At the r2SCAN+rVV10 level, 2H-VTe2 (P63/mmc) shows a cell volume of 155.4 Å³ and a number of formula units Z of 2.

According to r2SCAN+rVV10, monoclinic Zn3HgMgS3Te2 (Cm) has a cell volume (20 atoms) of 488.4 Å³.